MnRhGe (Ima2) by r2SCAN -> unit cell volume (Z = 12) 528.8 Å³
TaAl (P63/mmc) by MS2 -> cell volume 67.33 Å³, number of formula units Z 2, volume per atom 16.83 Å³
FePtNi2 (C2/m) by EAM (force field) -> cell volume V 92.91 Å³, number of formula units Z 2
TaNbO5 (Cm) by HSE06 -> volume of the unit cell 249.7 Å³, number of formula units Z 2
Mg1 S3 Zn2 (Imm2, #44) by HSE06 -> cell volume 250.1 Å³, number of formula units Z 2
Cd2 Pb1 Rb2 Se4 (C2/m, #12) by PET-MAD-S 1.6 (machine-learned potential) -> conventional cell volume 569.9 Å³, number of formula units Z 2, volume per atom 31.66 Å³
YLuFe2In4 (Amm2) by MACE-MPA-0 (machine-learned potential) -> unit cell volume 344.9 Å³, number of formula units Z 2
Ga1 Hf2 Pt2 Sb1 (I4̄2d, #122) by revPBE0 -> conventional cell volume 493.5 Å³, number of formula units Z 4, volume per atom 20.56 Å³
Fe4 Ni1 (Fmmm, #69) by PBE -> unit cell volume 230.5 Å³, number of atoms in the cell 20
Ba2 Ge1 (Fm3̄m, #225) by HSE06 -> cell volume 517.3 Å³, number of atoms in the cell 12
gallium oxide (Ia3̄, #206) by HSEsol -> volume of the unit cell 776.0 Å³, number of formula units Z 16
Bi2 Br1 I1 Sr2 (P4/nmm, #129) by rev-vdW-DF2 -> cell volume 403.9 Å³, number of formula units Z 2
Ag1 Zn5 (P6̄2m, #189) by LDA -> unit cell volume (Z = 1) 83.03 Å³
ordered In₀.₂Ga₀.₈P (R3m, #160) by MACE-MPA-0+D3(BJ) (machine-learned potential) -> unit cell volume (hexagonal axes, 30 atoms) 640.5 Å³, volume per atom 21.35 Å³
Be2 Pb1 Sb4 Sn1 (I4̄, #82) by r2SCAN -> cell volume V (16 atoms) 459.9 Å³
Mg1 Se2 (Pnnm, #58) by r2SCAN+rVV10 -> unit-cell volume (Z = 2) 137.4 Å³